[PW91] layered LiRhO₂: unit cell volume (hexagonal axes, Z = 3) = 117.2 Å³
[r²SCAN+D3(BJ)] scandium monochloride (ScCl) (R3̄m, #166): volume of the unit cell (hexagonal axes) = 278.4 Å³, number of formula units Z = 6
[PET-OMAD-S (machine-learned potential)] WMoAl2 (Cmmm): cell volume = 120.7 Å³, number of formula units Z = 2, volume per atom = 15.09 Å³
[r²SCAN] TiAl2 (P6/mmm): unit cell volume (3 atoms) = 47.70 Å³